At the DFT-r2SCAN level, silver copper tantalum sulfide (AgCu<sub>2</sub>TaS<sub>4</sub>) (space group P-42m) shows a formation energy of -0.7 eV/atom.
At the DFT-r2SCAN level, the La-Ni-In compound LaNiIn<sub>4</sub> (space group Cmcm) shows a root-mean-square Fermi velocity of 6.35 10⁵ m/s and a ratio of the highest to the lowest plasma frequency of 1.46.
At the DFT-PBE level, zinc palladium oxide (Zn<sub>2</sub>PdO<sub>3</sub>) (space group P2/m) shows a net magnetic moment of 0.0 μB/atom.
According to DFT-r2SCAN, Ca<sub>2</sub>Hg<sub>2</sub>Po (space group P-3m1) has a formation energy of -0.9 eV/atom.